Task: estimate the BEEF-vdW result for LuZn4 [I4/mmm].
Answer: unit-cell volume (10 atoms) 177.8 Å³

Task: estimate the r2SCAN+rVV10 result for ThBi2 [P4/nmm].
Answer: conventional cell volume (6 atoms) 190.4 Å³

Task: estimate the PET-OMat-S (machine-learned potential) result for NiAs-type VP [P63/mmc].
Answer: volume of the unit cell (4 atoms) 53.08 Å³ and volume per atom 13.27 Å³

Task: estimate the DFT (PBEsol) result for MnCoNi2 [F-43m].
Answer: unit-cell volume 175.0 Å³ and number of formula units Z 4